First-principles data

Within DFT (r2SCAN), monoclinic Ag2S3Si (space group Cc) (ε = -3% along [010], all other strain components zero) is found to have a lowest optical phonon at the zone centre (negative if imaginary) of 21.65 cm⁻¹, a mean electronic relative permittivity of 6.356 and a long-wavelength refractive index (mean over directions) of 2.521.